formula  symmetry  functional  result
Ruddlesden-Popper Sr2MnO4  -  DFT-r2SCAN  volume of the conventional unit cell (Z = 2) 179.5 Å³; volume per atom 12.82 Å³
SnSe2  Ibam  PET-OMAD-S+D3(BJ) (machine-learned potential)  volume of the conventional unit cell (Z = 4) 339.2 Å³
GeSiO4  Cmmm  rigid-ion Morse (force field)  volume of the conventional unit cell 106.4 Å³; number of formula units Z 2
SrPtBi2  Cmmm  DFT-PBEsol  volume of the conventional unit cell 232.6 Å³; number of atoms in the cell 8
Cd3HgSe3S  Pm  PET-MAD-S 1.6+D3(BJ) (machine-learned potential)  volume of the conventional unit cell 221.6 Å³; number of formula units Z 1
Cu4Mo3WO14  P1  DFT-r2SCAN  volume of the conventional unit cell 270.0 Å³; number of formula units Z 1
BaMnGa2Ge  P4/mmm  WC  volume of the conventional unit cell (5 atoms) 103.1 Å³; volume per atom 20.63 Å³
L10 FePt  -  LAK  volume of the conventional unit cell 28.97 Å³; number of atoms in the cell 2; volume per atom 14.49 Å³